Simulation summary

Crystal & Symmetry & Functional & Formation energy [eV per atom] \\
\hline
tetragonal Ag$_2$AlBSe$_4$ & I-4, No. 82 & r2SCAN & -0.43 \\
orthorhombic MgIn$_3$SiAs$_4$P & C222, No. 21 & r2SCAN & -0.39 \\
Cs2NaCrAs2 & Ibam & r2SCAN+rVV10 & -0.54 \\
monoclinic C$_6$H$_{10}$N$_2$S$_2$ & C2/c, No. 15 & r2SCAN+rVV10 & -0.06 \\
rhombohedral Mg$_5$Hg$_2$Se$_7$ & R3m, No. 160 & PET-OMat-S (machine-learned potential) & -0.94 \\
tetragonal LaMnO$_4$ & I4$_1$/amd, No. 141 & r2SCAN+U & -2.52 \\
tetragonal Cd$_3$HgS$_3$Se & P4/mmm, No. 123 & r2SCAN & -0.52 \\
orthorhombic La$_2$Pd$_2$Pt & Immm, No. 71 & r2SCAN & -0.95 \\